Calculated properties

When MnTiO4 in P21/c is calculated with HSE06, the unit cell volume is 116.4 Å³ and the number of formula units Z is 2.

We ran r2SCAN on IrGe3P3 in Cm, monoclinic and found that its unit cell volume (Z = 2) is 250.3 Å³.